We ran r2SCAN on PuBa2LiO6 (space group Fm-3m) and found that its CBM effective mass is 22.00 m0. When MgZn2SSe2 (space group Immm) is calculated with r2SCAN (remark: doubtful), the CBM effective mass is 0.26 m0. When ScGeNO2 (space group Imma) is calculated with r2SCAN, the CBM effective mass is 0.90 m0. When β-PbO (space group Pbcm) (at 3 GPa) is calculated with v2-sregTM, the CBM effective mass is 0.28 m0. When Ba6MoWO12 (space group R-3) is calculated with PBEsol (remark: doubtful), the CBM effective mass is 1.57 m0. We ran r2SCAN+D3(BJ)-ATM on SnGeSiO6 (space group P312) and found that its CBM effective mass is 0.29 m0. When Bi6Ti3MoO18 (space group P1) is calculated with r2SCAN, the CBM effective mass is 2.70 m0. We ran r2SCAN on ordered Ba0.8Ca0.2ZrO3 (space group Cmmm) and found that its CBM effective mass is 0.58 m0. We ran LDA on MgZrIrIn (space group F-43m) and found that its CBM effective mass is 1.06 m0. We ran r2SCAN+rVV10 on TiAcCsS4 (space group P21/m) and found that its CBM effective mass is 2.50 m0. When Ba3MnTi2O9 (space group P-3m1) is calculated with r2SCAN+U, the CBM effective mass is 1.50 m0. When SnScCuTe3 (space group Pnma) is calculated with r2SCAN+rVV10, the CBM effective mass is 0.51 m0. When AuKCl4 (space group P21/c) is calculated with optB88-vdW, the CBM effective mass is 0.79 m0. When tetragonal BiOBr (biaxially strained by -4.5% in the (001) plane) is calculated with PBEsol+D3(BJ), the CBM effective mass is 0.34 m0. When SnTi3O8 (space group P2) (+0.75% [100] uniaxial strain) is calculated with r2SCAN, the CBM effective mass is 1.59 m0. We ran r2SCAN on GdAu2(SO4)4 (space group C2/m) and found that its CBM effective mass is 6.60 m0. We ran r2SCAN+rVV10 on KSbSeS (space group P-1) and found that its CBM effective mass is 0.40 m0. We ran OFR2 on Mo2HfSe8 (space group P-3m1) (remark: doubtful) and found that its CBM effective mass is 0.80 m0. When Sr3BiV3O12 (space group C2/m) is calculated with r2SCAN, the CBM effective mass is 3.20 m0. We ran r2SCAN-L on MgGeTeO6 (space group P312) and found that its CBM effective mass is 0.38 m0. When ordered GaTe0.125Se0.5S0.375 (space group P3m1) is calculated with r2SCAN+D3(BJ), the CBM effective mass is 0.19 m0. We ran r2SCAN on CuLa2LiO2S2 (space group P-4m2) and found that its CBM effective mass is 0.76 m0. We ran r2SCAN+rVV10 on Ca3As2 (space group P-3m1) and found that its CBM effective mass is 0.79 m0. We ran r2SCAN on ZrTm3Na3S8 (space group R-3m) and found that its CBM effective mass is 0.88 m0. When SrSe3 (space group P-421m) is calculated with r2SCAN+rVV10, the CBM effective mass is 0.73 m0. We ran r2SCAN on InTa(PO4)2(SO4) (space group Cc) and found that its CBM effective mass is 4.20 m0. When BiCaNaCl6 (space group P-31c) is calculated with r2SCAN+rVV10, the CBM effective mass is 2.50 m0. When C11H13NO (space group P21) is calculated with r2SCAN+rVV10, the CBM effective mass is 2.10 m0. When Tc2HgPbO8 (space group R-3m) is calculated with r2SCAN, the CBM effective mass is 1.30 m0. We ran r2SCAN on ordered ZnSe0.125Te0.875 (space group Fmm2) and found that its CBM effective mass is 0.11 m0. We ran r2SCAN+rVV10 on C3H10Br3HgN (space group P21/c) and found that its CBM effective mass is 0.76 m0. We ran r2SCAN+rVV10 on MgHg2Se2S (space group Cmc21) and found that its CBM effective mass is 0.11 m0.